Simulation summary

- Cr6Rh5Ir (Immm): DFT-r2SCAN Cr 3d orbital occupancy per atom 4.9, EF-referenced center of mass of the occupied Cr 3d partial DOS -1.98 eV, Rh 4d orbital occupancy per atom 8.3, EF-referenced center of mass of the occupied Rh 4d partial DOS -2.85 eV, Ir 5d orbital occupancy per atom 8.0, EF-referenced center of mass of the occupied Ir 5d partial DOS -3.20 eV
- PbSnCd2Se4 (R3m): DFT-PBEsol heat of formation -0.48 eV atom⁻¹
- Zr5In4 (I4/mmm), no spin: DFT-r2SCAN heat of formation -0.24 eV atom⁻¹
- RaSrPb2O6 (Pmc21): r²SCAN shifted to the HSE06 gap RI (long-wavelength limit) 2.53, electronic part of the relative permittivity (εel) 6.38, 589 nm refractive index 2.48, static electronic birefringence 0.021, birefringence at 589 nm 0.104, threshold energy for direct absorption of 1 per micrometer 1.27 eV
- TiCu6Be6 (Immm): DFT-r2SCAN worst-axis ρ0λ 13.0 ×10⁻¹⁶ Ω m²
- BeZn4Te5 (I-4): DFT (LDA) electron effective mass m* 0.10 mₑ
- BaCaGe (Pnma), p-type conduction: HSE06 + spin-orbit coupling Seebeck coefficient at room temperature and a carrier concentration of 1e+18 cm⁻³ 605 uV/K, Seebeck coefficient at room temperature and a carrier concentration of 1e+19 cm⁻³ 406 uV/K, Seebeck coefficient at room temperature and a carrier concentration of 1e+20 cm⁻³ 207 uV/K, Seebeck coefficient at room temperature and a carrier concentration of 1e+21 cm⁻³ 63 uV/K
- AgS2O6F2 (P21/c): DFT-r2SCAN energy above the ground-state hull 0.0 meV/atom, cohesive energy 3.83 eV atom⁻¹, mass density 3.09 g/cm^3
- Ag8InGa2 (C2/m): DFT-r2SCAN imaginary part of the interband dielectric function at 0.5 eV 94, imaginary part of the interband dielectric function at 0.75 eV 52, imaginary part of the interband dielectric function at 1 eV 33, imaginary part of the interband dielectric function at 1.25 eV 23, imaginary part of the interband dielectric function at 1.5 eV 18, imaginary part of the interband dielectric function at 2 eV 13
- MgZn3O4 (Pmn21): DFT-r2SCAN slope of Eg(T) at room temperature -0.45 meV/K, zero-point motion correction to the bandgap -304 meV, ΔEg at room temperature relative to the static-lattice gap -375 meV, change in band gap from 0 to 300 K -71 meV, average high-frequency dielectric constant ε∞ 3.80
- MgI2·2H2O (C2/m): r²SCAN+rVV10 average Mg Bader charge 1.74 e, average O Bader charge -1.32 e, average H Bader charge 0.61 e, average I Bader charge -0.77 e
- MgY2CoC (P4/mmm): optPBE-vdW density of states within about 0.4 eV of the Fermi energy 0.613 states/eV per atom
- Tm3Au3Sb4 (I-43d): DFT-r2SCAN ratio of bulk to shear moduli (K/G) 2.09, speed of longitudinal sound waves 3.64 km/s, transverse sound velocity 1.97 km/s, average elastic wave velocity vm 2.20 km/s, Debye temperature θD 228 K, minimum lattice thermal conductivity 0.51 W/(m·K)
- rutile CrO2 (P42/mnm): r²SCAN+U partial DOS of Cr 3d states at EF per eV and Cr atom 0.18, partial DOS of O 2p states at EF per eV and O atom 0.11
- BaIn2Te4 (P4/nbm): r²SCAN+rVV10 single-axis rms displacement u_rms (Ba, 298 K) 0.137 angstrom, single-axis rms displacement u_rms (In, 298 K) 0.127 angstrom, single-axis rms displacement u_rms (Te, 298 K) 0.126 angstrom
- Cr2Mn (Cmcm): DFT-r2SCAN maximum sphere-projected spin moment 3.63 Bohr magnetons
- Ni3CuGe2 (Imma): DFT-r2SCAN unscreened Drude ħω_p 4.79 eV, minimum Drude plasma frequency over polarization directions 4.46 eV, lowest plasmon energy 19.09 eV, localized surface plasmon resonance quality factor −ε1/ε2 at 633 nm 0.15, αs (opaque sample) 40 %, visible light transmittance of a 10 nm film 30 %
- Cs2TlInCl4 (P2/m): r²SCAN+rVV10 b-axis hole effective mass 2.2 mₑ, m* of holes at 8° from the c-axis 3.2 mₑ, hole eff. mass (8° from bc-plane normal) 3.9 mₑ
- Sr4WN4Cl2 (P21/m): DFT-r2SCAN energy offset between the first and second valence bands 0.00 eV
- RbGdMgTe3 (Cmcm): r²SCAN+rVV10 absolute local spin moment on Gd including SOC 7.00 Bohr magnetons
- orthorhombic SrPbO3: r²SCAN + spin-orbit coupling (remark: The undoped crystal's own electrons and holes change the coefficient by 10 μV/K or more up to 10¹⁹ per cm³ at 900 K, and the second set's often at heavier doping and lower temperature too. Those values hang on the gap, and on giving electrons and holes the same relaxation time. r2SCAN usually makes a gap too narrow) Seebeck coefficient S of the undoped material at 600 K -344 uV/K, Seebeck coefficient S of the undoped material at 900 K -316 uV/K
- C12H10CuIN4 (P-1): r²SCAN+rVV10 shifted to the HSE06 gap index of refraction at 589 nm for light polarized 63° from the c-axis 1.64, RI at 589 nm (vibration direction 38° from b) 2.01, refractive index at 589 nm in a direction 25° from the a axis 2.06
- ZnBeS2 (Pna21): DFT-r2SCAN Be quadrupolar coupling constant CQ (absolute value) 0.034 MHz, maximum beryllium nuclear quadrupole resonance (NQR) frequency 0.017 MHz
- Cu4Au (Immm): DFT-r2SCAN unscreened plasma frequency 7.79 eV, rms band velocity at the Fermi level 10.3 ×10⁵ m/s, product of resistivity and mean free path 8.66 ×10⁻¹⁶ Ω m², minimum plasma frequency 7.15 eV, largest intraband plasma frequency 8.22 eV, resistivity–mean free path product along the best axis 8.02 ×10⁻¹⁶ Ω m²